{"compound": "CdHg₄La", "space_group": "P4/mmm, tetragonal", "method": "DFT-r2SCAN", "remark": "doubtful", "⟨d_NN⟩ (Hg site, 13-fold coordination) [Å]": 3.381}